Calculated properties

Q: What does r²SCAN+rVV10 shifted to the HSE06 gap give for AlSiAsSe [P3m1, #156]?
A: The calculated offset of the absorption onset above the band gap is 1.02 eV, the E_onset (direct absorption, α = 10/μm) is 2.95 eV, the direct absorption coefficient at 589 nm is 0.00 per μm and the limiting efficiency of a 0.5-micrometre-thick solar cell based on the direct absorption spectrum is 7.2 %.

Q: What does r²SCAN+U shifted to the HSE06 gap give for Cs3CeAc2O6 [C2/m, #12]?
A: The calculated offset of the absorption onset above the band gap is 1.07 eV, the E_onset (direct absorption, α = 10/μm) is 5.78 eV, the direct absorption coefficient at 589 nm is 0.71 per μm and the limiting efficiency of a 0.5-micrometre-thick solar cell based on the direct absorption spectrum is 15.4 %.

Task: estimate the r²SCAN+rVV10 shifted to the HSE06 gap result for Ag2HfTe3 [P21/m].
Answer: calculated offset of the absorption onset above the band gap 0.10 eV, direct absorption coefficient at 589 nm 13 per μm and limiting efficiency of a 0.5-micrometre-thick solar cell based on the direct absorption spectrum 19.8 %

Q: What does r²SCAN+rVV10 shifted to the HSE06 gap give for Ba2UPuS6 [P21/c, #14]?
A: The calculated offset of the absorption onset above the band gap is 0.06 eV, the E_onset (direct absorption, α = 10/μm) is 2.19 eV, the direct absorption coefficient at 589 nm is 7.5 per μm and the limiting efficiency of a 0.5-micrometre-thick solar cell based on the direct absorption spectrum is 25.5 %.

Task: estimate the r²SCAN shifted to the HSE06 gap result for Ca3F7 [C2/m, #12].
Answer: calculated offset of the absorption onset above the band gap 0.06 eV, E_onset (direct absorption, α = 10/μm) 3.23 eV, direct absorption coefficient at 589 nm 0.00 per μm and limiting efficiency of a 0.5-micrometre-thick solar cell based on the direct absorption spectrum 2.7 %

Q: What does r²SCAN+rVV10 shifted to the HSE06 gap give for Sr2Ca3Sb4 [P21/c, #14]?
A: The calculated offset of the absorption onset above the band gap is 0.23 eV, the E_onset (direct absorption, α = 10/μm) is 2.10 eV, the direct absorption coefficient at 589 nm is 10 per μm and the limiting efficiency of a 0.5-micrometre-thick solar cell based on the direct absorption spectrum is 14.5 %.

Task: estimate the r²SCAN shifted to the HSE06 gap result for ordered Rb0.75K0.25O2 [I-42m, #121].
Answer: calculated offset of the absorption onset above the band gap 0.05 eV, E_onset (direct absorption, α = 10/μm) 2.69 eV, direct absorption coefficient at 589 nm 0.00 per μm and limiting efficiency of a 0.5-micrometre-thick solar cell based on the direct absorption spectrum 7.2 %

Q: What does r²SCAN shifted to the HSE06 gap + spin-orbit coupling give for CsSrBi [P4/nmm]?
A: The calculated offset of the absorption onset above the band gap is 0.41 eV, the E_onset (direct absorption, α = 10/μm) is 1.95 eV, the direct absorption coefficient at 589 nm is 14 per μm and the limiting efficiency of a 0.5-micrometre-thick solar cell based on the direct absorption spectrum is 21.6 %.

Q: What does r²SCAN+rVV10 shifted to the HSE06 gap give for K4OSe [P21/c, #14]?
A: The calculated offset of the absorption onset above the band gap is 0.23 eV, the E_onset (direct absorption, α = 10/μm) is 3.78 eV, the direct absorption coefficient at 589 nm is 0.00 per μm and the limiting efficiency of a 0.5-micrometre-thick solar cell based on the direct absorption spectrum is 9.0 %.

Q: What does r²SCAN+rVV10 shifted to the HSE06 gap give for CdMnIn4S8 [P-4, #81]?
A: The calculated offset of the absorption onset above the band gap is 0.04 eV, the E_onset (direct absorption, α = 10/μm) is 3.59 eV, the direct absorption coefficient at 589 nm is 0.00 per μm and the limiting efficiency of a 0.5-micrometre-thick solar cell based on the direct absorption spectrum is 9.9 %.

Q: What does r²SCAN shifted to the HSE06 gap give for BaCuPo2O7 [Ama2, #40]?
A: The calculated offset of the absorption onset above the band gap is 0.01 eV, the E_onset (direct absorption, α = 10/μm) is 2.33 eV, the direct absorption coefficient at 589 nm is 4.9 per μm and the limiting efficiency of a 0.5-micrometre-thick solar cell based on the direct absorption spectrum is 28.7 %.

Q: What does r²SCAN shifted to the HSE06 gap give for Rb3La2PuO6 [C2/m, #12]?
A: The calculated offset of the absorption onset above the band gap is 0.15 eV, the direct absorption coefficient at 589 nm is 0.00 per μm and the limiting efficiency of a 0.5-micrometre-thick solar cell based on the direct absorption spectrum is 11.6 %.

Q: What does r²SCAN shifted to the HSE06 gap + spin-orbit coupling give for CaBiS2Cl [C2/m]?
A: The calculated offset of the absorption onset above the band gap is 0.33 eV, the E_onset (direct absorption, α = 10/μm) is 2.84 eV, the direct absorption coefficient at 589 nm is 0.00 per μm and the limiting efficiency of a 0.5-micrometre-thick solar cell based on the direct absorption spectrum is 9.5 %.

Q: What does r²SCAN+rVV10 shifted to the HSE06 gap give for LiCe2I6 [P-1, #2]?
A: The calculated offset of the absorption onset above the band gap is 0.16 eV, the E_onset (direct absorption, α = 10/μm) is 4.30 eV, the direct absorption coefficient at 589 nm is 3.7 per μm and the limiting efficiency of a 0.5-micrometre-thick solar cell based on the direct absorption spectrum is 22.2 %.

Task: estimate the r²SCAN+rVV10 shifted to the HSE06 gap result for Rb2CuBr5 [I4mm, #107].
Answer: calculated offset of the absorption onset above the band gap 0.06 eV, E_onset (direct absorption, α = 10/μm) 1.05 eV, direct absorption coefficient at 589 nm 33 per μm and limiting efficiency of a 0.5-micrometre-thick solar cell based on the direct absorption spectrum 28.2 %

Task: estimate the r²SCAN+rVV10 shifted to the HSE06 gap result for K(O2)4 [P1].
Answer: calculated offset of the absorption onset above the band gap 0.02 eV, E_onset (direct absorption, α = 10/μm) 0.92 eV and limiting efficiency of a 0.5-micrometre-thick solar cell based on the direct absorption spectrum 25.1 %

Q: What does r²SCAN+rVV10 shifted to the HSE06 gap give for NaBa4P3O [I4/mcm, #140]?
A: The calculated offset of the absorption onset above the band gap is 0.32 eV, the E_onset (direct absorption, α = 10/μm) is 2.67 eV, the direct absorption coefficient at 589 nm is 6.6 per μm and the limiting efficiency of a 0.5-micrometre-thick solar cell based on the direct absorption spectrum is 21.1 %.

Task: estimate the r²SCAN+rVV10 shifted to the HSE06 gap result for Cs3NaAg2As2 [Pm].
Answer: calculated offset of the absorption onset above the band gap 0.20 eV, E_onset (direct absorption, α = 10/μm) 2.08 eV, direct absorption coefficient at 589 nm 11 per μm and limiting efficiency of a 0.5-micrometre-thick solar cell based on the direct absorption spectrum 26.3 %

Q: What does r²SCAN shifted to the HSE06 gap give for Cu2Mg3(AsO4)3 [C2/c]?
A: The calculated offset of the absorption onset above the band gap is 0.56 eV, the E_onset (direct absorption, α = 10/μm) is 5.47 eV, the direct absorption coefficient at 589 nm is 0.00 per μm and the limiting efficiency of a 0.5-micrometre-thick solar cell based on the direct absorption spectrum is 2.8 %.

Q: What does r²SCAN shifted to the HSE06 gap give for BaPt2P3 [P21/c, #14]?
A: The calculated offset of the absorption onset above the band gap is 0.41 eV, the E_onset (direct absorption, α = 10/μm) is 1.05 eV, the direct absorption coefficient at 589 nm is 32 per μm and the limiting efficiency of a 0.5-micrometre-thick solar cell based on the direct absorption spectrum is 10.0 %.

Q: What does r²SCAN shifted to the HSE06 gap + spin-orbit coupling give for RbLiZnPo2 [I-4m2, #119]?
A: The calculated offset of the absorption onset above the band gap is 0.08 eV, the E_onset (direct absorption, α = 10/μm) is 2.00 eV, the direct absorption coefficient at 589 nm is 14 per μm and the limiting efficiency of a 0.5-micrometre-thick solar cell based on the direct absorption spectrum is 23.0 %.

Task: estimate the r²SCAN+rVV10 shifted to the HSE06 gap result for CaIn2Te4 [I-4, #82].
Answer: calculated offset of the absorption onset above the band gap 0.19 eV, E_onset (direct absorption, α = 10/μm) 2.88 eV, direct absorption coefficient at 589 nm 0.00 per μm and limiting efficiency of a 0.5-micrometre-thick solar cell based on the direct absorption spectrum 12.5 %

Task: estimate the r²SCAN+U shifted to the HSE06 gap result for V5O12 [P1].
Answer: calculated offset of the absorption onset above the band gap 0.14 eV, E_onset (direct absorption, α = 10/μm) 2.64 eV, direct absorption coefficient at 589 nm 0.00 per μm and limiting efficiency of a 0.5-micrometre-thick solar cell based on the direct absorption spectrum 14.8 %

Q: What does r²SCAN shifted to the HSE06 gap give for Sr4RuO6 [R-3c, #167]?
A: The calculated offset of the absorption onset above the band gap is 0.24 eV, the E_onset (direct absorption, α = 10/μm) is 3.14 eV, the direct absorption coefficient at 589 nm is 0.58 per μm and the limiting efficiency of a 0.5-micrometre-thick solar cell based on the direct absorption spectrum is 9.9 %.